| compound | space group | case | method | remark | result |
|---|---|---|---|---|---|
| NaBa3BiO6 | R-3c | at 600 K | DFT (r2SCAN) | - | lattice contribution to the thermal conductivity 1.7 W m-1 K-1; phonon thermal conductivity of the isotopically pure crystal 1.7 W m-1 K-1; phonon thermal conductivity for a grain size of 100 nm 1.4 W m-1 K-1; phononic thermal diffusivity 0.74 mm²/s; volumetric specific heat at constant volume 2.31 MJ/(m³ K); C_v-weighted anharmonic phonon linewidth as % of frequency 6.5 |
| LiLuF4 (LLF) | I4_1/a | at 600 K | DFT (r2SCAN) | - | lattice contribution to the thermal conductivity 2.7 W m-1 K-1; phonon thermal conductivity of the isotopically pure crystal 2.7 W m-1 K-1; phonon thermal conductivity for a grain size of 100 nm 2.2 W m-1 K-1; phononic thermal diffusivity 0.79 mm²/s; volumetric specific heat at constant volume 3.45 MJ/(m³ K); C_v-weighted anharmonic phonon linewidth as % of frequency 5.5 |
| MgZn2As2O8 | P2_1/c | at 300 K | DFT (r2SCAN) | - | lattice contribution to the thermal conductivity 2.2 W m-1 K-1; phonon thermal conductivity of the isotopically pure crystal 2.2 W m-1 K-1; phonon thermal conductivity for a grain size of 100 nm 1.8 W m-1 K-1; phononic thermal diffusivity 0.93 mm²/s; volumetric specific heat at constant volume 2.31 MJ/(m³ K); C_v-weighted anharmonic phonon linewidth as % of frequency 3.3 |
| HfCr3Cu2S8 | Pmna | at 600 K | DFT (r2SCAN) | metallic, and in good metals electrons carry most of the heat; the lattice part leaves out scattering by electrons, so may be too high | κ_lat (a axis) 3.9 W m-1 K-1; lattice thermal conductivity along [010] 3.3 W m-1 K-1; lattice thermal conductivity along the c axis 3.8 W m-1 K-1 |